| Crystal | Symmetry | System | Functional | Remark | Result |
|---|---|---|---|---|---|
| TiV15O24 | P1 | - | r2SCAN+U | - | gap slope with pressure -3.5 meV/GPa; calculated gap slope with log volume 0.77 eV; log moment slope with log volume 0.30; hydrostatic bulk modulus 218 GPa |
| B2 RhAl | Pm-3m | - | PBEsol | - | phonon-limited resistivity at 300 K along the best direction 4.41 μΩ cm; ratio of the highest to the lowest resistivity by direction 1.00; phonon-limited resistivity at 77 K by Ziman's formula 0.52 μΩ cm; rise of the phonon-limited resistivity with temperature at 300 K 0.389 % per K; Drude lifetime of the electrons at 300 K 45.8 fs; plasma energy in PBEsol 4.92 eV |
| zinc-blende gallium antimonide | #216 | Sb vacancy defect | HSE06 | v_Sb can rearrange into a lower defect; shallow levels aren't counted | highest stable charge 1 e |
| Ge4 Mg1 Ni15 | #123 | - | r2SCAN | - | field gradient Vzz (Mg) 0.18 ×10²¹ V/m²; field gradient's asymmetry (Mg) 0.00; quadrupole coupling size (Mg) 0.859 MHz; highest NQR line (Mg) 0.258 MHz |